First-principles data

cubic AlAu2Zr (Fm-3m, #225) | r2SCAN | energy above hull: 39 meV/atom | cohesive energy: 4.61 eV/atom | states at Fermi level: 0.30 per eV per atom | unenhanced Sommerfeld coefficient: 2.80 mJ/(mol K²) | density: 11.78 g/cm³ | formation energy with spin-orbit coupling: -0.604 eV/atom
monoclinic Hf2NaTe4 (P2/m, #10) | r²SCAN+rVV10 | energy above hull: 0.0 meV/atom | cohesive energy: 4.51 eV/atom | states at Fermi level: 0.35 per eV per atom | unenhanced Sommerfeld coefficient: 5.81 mJ/(mol K²) | density: 6.94 g/cm³ | formation energy with spin-orbit coupling: -1.001 eV/atom
tetragonal As3Cr2Cu2O (P4/nmm, #129) | r²SCAN+rVV10 | energy above hull: 224 meV/atom | cohesive energy: 3.91 eV/atom | states at Fermi level: 0.38 per eV per atom | unenhanced Sommerfeld coefficient: 7.20 mJ/(mol K²) | density: 6.20 g/cm³
tetragonal Ag4Sr3Y (P4/mmm, #123) | r2SCAN | energy above hull: 56 meV/atom | cohesive energy: 2.87 eV/atom | states at Fermi level: 0.84 per eV per atom | unenhanced Sommerfeld coefficient: 15.76 mJ/(mol K²) | density: 5.80 g/cm³